Simulation summary

Within SOGGA, CeNbO4 (#15) is found to have a magnetic moment per formula unit of 1.00 μB. GdNiPd3In (#160) was studied in DFT-PBEsol (remark: another spin order may be lower), where its magnetic moment per formula unit equals 6.99 μB. Within hybrid DFT (HSE06), kesterite-type Cu2ZnSiSe4 is found to have a magnetic moment per formula unit of 0.00 μB. ZrAs2 (#62) was studied in r2SCAN+rVV10, where its magnetic moment per formula unit equals 0.00 μB. Within DFT (r2SCAN), Na3YO3 (#221) is found to have a magnetic moment per formula unit of 0.00 μB. Within r2SCAN+rVV10, NaAg2AlF6 (#14) is found to have a magnetic moment per formula unit of 0.00 μB. ScHf5 (#189) was studied in BEEF-vdW, where its magnetic moment per formula unit equals 0.00 μB. FeCo9Pt2 (#156) was studied in DFT (r2SCAN) (remark: another spin order may be lower), where its magnetic moment per formula unit equals 19.69 μB. Within PBE+U, PbFe2SnO6 (R3) is found to have a magnetic moment per formula unit of 0.00 μB. Y3Pt4Al7 (#12) was studied in DFT (r2SCAN), where its magnetic moment per formula unit equals 0.00 μB. Within r2SCAN-L, MoRhCoCu (#216) (remark: not the ground state) is found to have a magnetic moment per formula unit of 1.17 μB. Mn2B2Ge (Cmmm) was studied in r2SCAN-L (remark: another spin order may be lower), where its magnetic moment per formula unit equals 1.59 μB. Within DFT (r2SCAN), CaMn2O4 (#57) (remark: in its own antiferromagnetic order) is found to have a magnetic moment per formula unit of 0.00 μB. Within r2SCAN+U, NiCoOF3 (#8) is found to have a magnetic moment per formula unit of 0.00 μB. GaAlSiO4 (#173) was studied in DFT (r2SCAN), where its magnetic moment per formula unit equals 0.00 μB. Within r2SCAN+rVV10, Li4TiCuP3 (#44) is found to have a magnetic moment per formula unit of 0.00 μB. Within DFT (r2SCAN), MoPd6Pt (#38) is found to have a magnetic moment per formula unit of 0.36 μB. Sc4FeIr (#15) was studied in DFT (r2SCAN), where its magnetic moment per formula unit equals 0.00 μB. Within PBE+U, Ba3MnSb2O9 (#15) (remark: other calculations of this phase find no net moment) is found to have a magnetic moment per formula unit of 5.00 μB. Within r2SCAN+rVV10, In2UCl4F2 (#12) is found to have a magnetic moment per formula unit of 2.00 μB. Within r2SCAN+rVV10, C4H8Cl3MnN (#36) is found to have a magnetic moment per formula unit of 0.00 μB. alpha-V2C was studied in DFT (r2SCAN), where its magnetic moment per formula unit equals 0.00 μB. LiEuAlF6 (#216) was studied in DFT (r2SCAN), where its magnetic moment per formula unit equals 7.00 μB. Nb6AuIn (#200) was studied in DFT (r2SCAN), where its magnetic moment per formula unit equals 0.00 μB. Within DFT (r2SCAN), CoInAlSe4 (#82) (remark: another spin order may be lower) is found to have a magnetic moment per formula unit of 3.00 μB. HfTi7V16O56 (#148) was studied in DFT (r2SCAN), where its magnetic moment per formula unit equals 0.00 μB. Within hybrid DFT (HSE06), Be8Se3S5 (P3m1) is found to have a magnetic moment per formula unit of 0.00 μB. Within WC, MgMn3SSe3 (#156) (remark: another spin order may be lower) is found to have a magnetic moment per formula unit of 14.93 μB. Within r2SCAN+rVV10, Zn2InAsSe2 (#156) is found to have a magnetic moment per formula unit of 0.00 μB. NaMn3O6 (#12) was studied in DFT-PBEsol, where its magnetic moment per formula unit equals 8.0 μB. Within DFT (r2SCAN), AgTaF6 (P42/mcm) is found to have a magnetic moment per formula unit of 0.00 μB. CdSe (#205) was studied in r2SCAN+rVV10, where its magnetic moment per formula unit equals 0.00 μB.